First-principles data

We ran r2SCAN on BaSrSc4O8 (F-43m) and found that its unit cell volume is 823.7 Å³ and its number of formula units Z is 4. When Ag3PO4 (P-43n) is calculated with r²SCANh, the unit cell volume (Z = 2) is 217.4 Å³. When La6Ag3Al (P21/m) is calculated with r2SCAN, the unit cell volume (20 atoms) is 590.8 Å³. When La5N4As (C2/m) is calculated with PET-MAD-S 1.6 (machine-learned potential), the unit cell volume (Z = 2) is 402.8 Å³ and the volume per atom is 20.14 Å³. When MgPb7Se4S4 (Cm) is calculated with PBEsol, the unit cell volume (Z = 2) is 835.1 Å³. When Na6Ga19N18 (P3m1) is calculated with r2SCAN, the unit cell volume (Z = 1) is 598.6 Å³. When TiNi2Ga (P4/mmm) is calculated with PBEsol, the unit cell volume is 50.49 Å³ and the number of formula units Z is 1. When Ca2Hg3Ge (R-3m) is calculated with SevenNet-0 (machine-learned potential), the unit cell volume (hexagonal axes, Z = 3) is 456.5 Å³ and the volume per atom is 25.36 Å³. We ran SCAN on antifluorite sodium selenide and found that its unit cell volume is 305.5 Å³ and its number of atoms in the cell is 12. We ran r²SCAN+rVV10 on KSn2Br5 (I4/mcm) and found that its unit cell volume (32 atoms) is 985.0 Å³. When YHS (P63/mmc) is calculated with HSEsol, the unit cell volume is 87.78 Å³, the number of atoms in the cell is 6 and the volume per atom is 14.63 Å³. We ran rVV10 on BaSnBr4 (P4/nmm) and found that its unit cell volume is 397.5 Å³, its number of formula units Z is 2 and its volume per atom is 33.13 Å³. We ran r2SCAN on ScAuSi (F-43m) and found that its unit cell volume (Z = 4) is 234.6 Å³. We ran Stillinger-Weber (force field) on Zn2HgSeTe2 (P3m1) and found that its unit cell volume (6 atoms) is 167.6 Å³ and its volume per atom is 27.94 Å³. We ran r²SCAN+U on Li4Cr3VO8 (C2/m) and found that its unit cell volume (32 atoms) is 281.6 Å³. We ran r2SCAN on Bi2S2Se (Immm) and found that its unit cell volume is 301.5 Å³ and its number of formula units Z is 2.